Simulation summary

Q: What does vdW-DF-cx give for Al₂PtIr (Cmmm)?
A: The density of states within about 0.2 eV of the Fermi level is 0.236 states/eV per atom and the mean Fermi velocity is 9.120 10⁵ m/s.

Task: estimate the r2SCAN result for the (0001) CeB₂C surface (R3̄m) (terminated by half a plane of Ce, with Ce and B₆C₃ beneath).
Answer: surface energy 1.68 J/m²